Computed values

formula  space group  theory  result
Sc2NiPtGa4  No. 38  r2SCAN  closest Ni–Ga contact distance 2.44 Å; shortest Ga–Ga distance 2.49 Å; closest Pt–Ga contact distance 2.55 Å; closest Sc–Ni contact distance 2.71 Å; closest Sc–Pt contact distance 2.76 Å
Ni2RhSb6  No. 162  r2SCAN  closest Ni–Sb contact distance 2.53 Å; closest Rh–Sb contact distance 2.65 Å
CaPt4Sb2  No. 136  r2SCAN  closest Pt–Sb contact distance 2.64 Å; closest Ca–Sb contact distance 3.21 Å
Y2RuZn6  No. 164  r2SCAN  closest Ru–Zn contact distance 2.56 Å; closest Y–Zn contact distance 3.00 Å